Task: estimate the r2SCAN shifted to the HSE06 gap result for ZrCu₃Cs₂F₁₂ [P2₁/m, monoclinic].
Answer: direct absorption onset at α = 1 μm⁻¹ 4.23 eV, theoretical absorption onset relative to the band gap 0.09 eV, direct absorption onset at α = 10 μm⁻¹ 5.66 eV, absorption coefficient at 589 nm from direct transitions 0.00 per μm and theoretical maximum power conversion efficiency of a 0.5 μm thick solar cell from direct absorption 0.0 %

Q: What does r2SCAN+rVV10 shifted to the HSE06 gap give for C₄H₁₄CaN₂O₇ [P-1, triclinic]?
A: The direct absorption onset at α = 1 μm⁻¹ is 6.58 eV, the theoretical absorption onset relative to the band gap is 0.35 eV, the direct absorption onset at α = 10 μm⁻¹ is 7.30 eV, the absorption coefficient at 589 nm from direct transitions is 0.00 per μm and the theoretical maximum power conversion efficiency of a 0.5 μm thick solar cell from direct absorption is 0.0 %.

Q: What does r2SCAN+rVV10 shifted to the HSE06 gap give for SrCl₂O₄ [Ccce, orthorhombic]?
A: The direct absorption onset at α = 1 μm⁻¹ is 4.97 eV, the theoretical absorption onset relative to the band gap is 0.92 eV, the direct absorption onset at α = 10 μm⁻¹ is 5.70 eV, the absorption coefficient at 589 nm from direct transitions is 0.00 per μm and the theoretical maximum power conversion efficiency of a 0.5 μm thick solar cell from direct absorption is 0.0 %.

Q: What does r2SCAN+U shifted to the HSE06 gap give for FeFrF₃ [C2/m, monoclinic]?
A: The direct absorption onset at α = 1 μm⁻¹ is 3.84 eV, the theoretical absorption onset relative to the band gap is 0.29 eV, the direct absorption onset at α = 10 μm⁻¹ is 7.61 eV, the absorption coefficient at 589 nm from direct transitions is 0.00 per μm and the theoretical maximum power conversion efficiency of a 0.5 μm thick solar cell from direct absorption is 0.2 %.

Q: What does r2SCAN+rVV10 shifted to the HSE06 gap give for TeBr₄ [C2/c, monoclinic]?
A: The direct absorption onset at α = 1 μm⁻¹ is 2.99 eV, the theoretical absorption onset relative to the band gap is 0.08 eV, the direct absorption onset at α = 10 μm⁻¹ is 3.06 eV, the absorption coefficient at 589 nm from direct transitions is 0.00 per μm and the theoretical maximum power conversion efficiency of a 0.5 μm thick solar cell from direct absorption is 4.6 %.

Task: estimate the r2SCAN+U shifted to the HSE06 gap result for UK₂CsF₈ [I4/mmm, tetragonal].
Answer: direct absorption onset at α = 1 μm⁻¹ 5.72 eV, theoretical absorption onset relative to the band gap 2.31 eV, direct absorption onset at α = 10 μm⁻¹ 5.79 eV, absorption coefficient at 589 nm from direct transitions 0.00 per μm and theoretical maximum power conversion efficiency of a 0.5 μm thick solar cell from direct absorption 0.0 %

Task: estimate the r2SCAN+rVV10 shifted to the HSE06 gap result for Cs4RbBr5 [I4/mmm].
Answer: direct absorption onset at α = 1 μm⁻¹ 5.54 eV, theoretical absorption onset relative to the band gap 0.02 eV, direct absorption onset at α = 10 μm⁻¹ 6.14 eV, absorption coefficient at 589 nm from direct transitions 0.00 per μm and theoretical maximum power conversion efficiency of a 0.5 μm thick solar cell from direct absorption 0.0 %

Q: What does r2SCAN+rVV10 shifted to the HSE06 gap give for C₂₂H₄₀N₁₄S₄ [P-1, triclinic]?
A: The direct absorption onset at α = 1 μm⁻¹ is 3.93 eV, the theoretical absorption onset relative to the band gap is 0.07 eV, the direct absorption onset at α = 10 μm⁻¹ is 4.99 eV, the absorption coefficient at 589 nm from direct transitions is 0.00 per μm and the theoretical maximum power conversion efficiency of a 0.5 μm thick solar cell from direct absorption is 0.1 %.

Q: What does r2SCAN+rVV10 shifted to the HSE06 gap give for CaRbPS₄ [P2₁/m, monoclinic]?
A: The direct absorption onset at α = 1 μm⁻¹ is 4.20 eV, the theoretical absorption onset relative to the band gap is 0.43 eV, the direct absorption onset at α = 10 μm⁻¹ is 4.66 eV, the absorption coefficient at 589 nm from direct transitions is 0.00 per μm and the theoretical maximum power conversion efficiency of a 0.5 μm thick solar cell from direct absorption is 0.0 %.

Q: What does r2SCAN+rVV10 shifted to the HSE06 gap give for Rb2CuMgCl5 [Cmc21]?
A: The direct absorption onset at α = 1 μm⁻¹ is 4.18 eV, the theoretical absorption onset relative to the band gap is 0.31 eV, the direct absorption onset at α = 10 μm⁻¹ is 6.65 eV, the absorption coefficient at 589 nm from direct transitions is 0.00 per μm and the theoretical maximum power conversion efficiency of a 0.5 μm thick solar cell from direct absorption is 0.0 %.

Task: estimate the r2SCAN shifted to the HSE06 gap result for OsLi₃H₇ [Cm, monoclinic].
Answer: direct absorption onset at α = 1 μm⁻¹ 4.63 eV, theoretical absorption onset relative to the band gap 0.15 eV, direct absorption onset at α = 10 μm⁻¹ 4.98 eV, absorption coefficient at 589 nm from direct transitions 0.00 per μm and theoretical maximum power conversion efficiency of a 0.5 μm thick solar cell from direct absorption 0.0 %

Q: What does r2SCAN+rVV10 shifted to the HSE06 gap give for C₂₄H₂₀N₂O₆ [P-1, triclinic]?
A: The direct absorption onset at α = 1 μm⁻¹ is 3.36 eV, the theoretical absorption onset relative to the band gap is 0.02 eV, the direct absorption onset at α = 10 μm⁻¹ is 4.15 eV, the absorption coefficient at 589 nm from direct transitions is 0.00 per μm and the theoretical maximum power conversion efficiency of a 0.5 μm thick solar cell from direct absorption is 1.0 %.